Simulation summary

Crystal; Symmetry; Theory; Remark; Result
TaNbNi; Fmmm, no. 69; r2SCAN+rVV10; -; "unit cell volume 369.4 Å³; number of formula units Z 8"
Y4PSb3; Cmmm; HSE06 hybrid DFT; -; "unit cell volume 445.5 Å³; number of formula units Z 2; volume per atom 27.85 Å³"
FeRu5Si4; P4/mmm, no. 123; PET-OMat-S (machine-learned potential); not the ground state; unit cell volume (10 atoms) 127.6 Å³
body-centered cubic SF6; -; PET-MAD-S 1.6+D3(BJ) (machine-learned potential); -; "unit cell volume 185.0 Å³; number of atoms in the cell 14"
KUH2Cl8; P-1, no. 2; r2SCAN+rVV10; -; "unit cell volume (Z = 1) 330.5 Å³; volume per atom 27.54 Å³"
RaOs2B2; I4/mmm; r2SCAN+rVV10; -; unit cell volume (Z = 2) 188.8 Å³
MgZnO2; R-3m, no. 166; PBE+D3; -; "unit cell volume (hexagonal axes) 117.9 Å³; number of formula units Z 3"
KLi2F3; I4/mmm; GGA-PBEsol; -; unit cell volume (Z = 2) 137.4 Å³
HfZrV6Ge4; Amm2, no. 38; r2SCAN meta-GGA; -; "unit cell volume 368.9 Å³; number of formula units Z 2; volume per atom 15.37 Å³"
SrAu4Tl; F-43m, no. 216; r2SCAN meta-GGA; -; "unit cell volume 526.1 Å³; number of atoms in the cell 24"
MgZn3S4; R3m, no. 160; PET-MAD-S 1.6 (machine-learned potential); -; "unit cell volume (hexagonal axes) 487.7 Å³; number of formula units Z 3"
Nb6Co2BiSb; Pm, no. 6; HSE06 hybrid DFT; -; "unit cell volume 178.7 Å³; number of formula units Z 1"
CuAu-I-type Ga2SbAs; -; GGA-PBEsol; -; "unit cell volume 103.1 Å³; number of formula units Z 1; volume per atom 25.77 Å³"
CaI2; P-3m1, no. 164; SCAN; -; "unit cell volume 125.9 Å³; number of formula units Z 1"
Y6NSe3S2; C2/m, no. 12; r2SCAN meta-GGA; -; unit cell volume (Z = 2) 514.3 Å³
Ag2In2STe2Se; C2, no. 5; TM; doubtful: this method may have relaxed the cell to another structure than the given one; "unit cell volume 454.9 Å³; number of formula units Z 2"